* Ti3CrSi4 in R-3m: PBEsol conventional cell volume (hexagonal axes) 342.5 Å³, number of atoms in the cell 24
* Ni3HfO5 in P21/c: r²SCAN+U conventional cell volume 747.4 Å³, number of formula units Z 8
* Au2SnF8 in C2/m: r2SCAN conventional cell volume 350.5 Å³, number of formula units Z 2
* cubic perovskite PbZrO3: TPSS conventional cell volume 72.16 Å³, number of atoms in the cell 5